DFT results

The Nb_Ti defect in TiBa2S4 in P2_1/m (growth conditions most conducive to defect formation) was studied in r2SCAN+rVV10 with HSE06 band edges (remark: further charges may be stable), where its formation energy with Fermi level in mid gap equals 0.34 eV.
Within r2SCAN+rVV10 with HSE06 band edges, Ni on W's site in 2H-WS2 in P63/mmc (in the growth that favours it most) is found to have a formation energy with Fermi level in mid gap of 2.78 eV.